tetragonal CuGeP2 [I-42d, No. 122] by PET-OMat-S (machine-learned potential) -> cell volume V (16 atoms) 305.4 Å³, volume per atom 19.09 Å³
orthorhombic Zr2MgN3 [Pnma, No. 62] by r2SCAN -> unit cell volume 277.7 Å³, number of atoms in the cell 24